DFT results

With SG4, we obtain for antiperovskite Ca3PbO in Pm-3m a volume of the conventional unit cell of 111.7 Å³ and a number of atoms in the cell of 5.